First-principles data

[r²SCAN] Al8F48InNa6Rb17 (Immm): bulk modulus = 47 GPa
[optB88-vdW] tetragonal scheelite BiO4V, +3% biaxial strain in the (110) plane, other dimensions held: theoretical smallest direct gap = 2.282 eV
[r²SCAN] CdN6 (C2), +2.4% uniaxial strain along [100]: static permittivity = 8.1
[r²SCAN] (001) N3Sr2V surface (C2/c), outermost layer N, subsurface Sr: surface energy = 1.05 J/m²
[r²SCAN+rVV10] La4SSiTe2 (P2/m): mean Bader charge (La) = 1.55 e, mean Bader charge (Si) = -1.96 e, mean Bader charge (Te) = -1.34 e, mean Bader charge (S) = -1.54 e
[r²SCAN+rVV10] La4AgSe2S (P2/m): plasma frequency = 2.55 eV, rms Fermi velocity = 2.99 ×10⁵ m/s, resistivity times mean free path = 24.7 ×10⁻¹⁶ Ω m², lowest plasma frequency = 2.37 eV, highest plasma frequency = 2.86 eV, resistivity times mean free path along best axis = 20.1 ×10⁻¹⁶ Ω m²
[r²SCAN] CuFe2IO6 (R3) (remark: not the ground state; doubtful): hole mass (harmonic mean over directions) = 3.405 m_e
[a search for surface states (r²SCAN+rVV10)] Ag3PTe4 (Pmn2_1) (remark: a narrow gap among heavy atoms, without spin-orbit coupling): theoretical reach of empty surface states into the gap = 0.00 eV, theoretical reach of filled surface states into the gap = 0.00 eV, theoretical part of the gap that surface states fill = 0.00 eV
[r²SCAN+rVV10] (10-1) Ag2Bi2CaMg surface (P2_1/m): surface energy = 0.66 J/m²
[r²SCAN+SOC] ordered Cs0.5K1.5ZnH4 (P-3m1): valence spin splitting = 0.00 meV, valence spin splitting coefficient α = 0.00 eV Å, conduction spin splitting = 0.00 meV, conduction spin splitting coefficient α = 0.00 eV Å
[r²SCAN+rVV10] Cl6Cs2RbTb (P2_1/c) (remark: 4f levels left out): energy above hull = 15 meV/atom, density = 3.39 g/cm³
[LAK] HfPt4Se7Te3 (P3m1), on the lattice of HfSn4Se7Te3: density of states within about 0.4 eV of the Fermi level = 0.240 states/eV per atom